DFT results

the In0.4375Al0.5625As0.5P0.5–InP heterointerface on In0.375Ga0.625As(001) was studied in HSE06 with spin–orbit coupling, where its barrier height for holes going from In0.4375Al0.5625As0.5P0.5 to InP equals -0.053 eV, its calculated Eg(In0.4375Al0.5625As0.5P0.5) equals 1.868 eV and its calculated Eg(InP) equals 1.403 eV.
the InP–MgS0.5Se0.1875Te0.3125 heterointerface on InP(110) was studied in HSE06 with spin–orbit coupling, where its barrier height for holes going from InP to MgS0.5Se0.1875Te0.3125 equals 0.823 eV, its calculated Eg(InP) equals 1.38 eV and its calculated Eg(MgS0.5Se0.1875Te0.3125) equals 3.06 eV.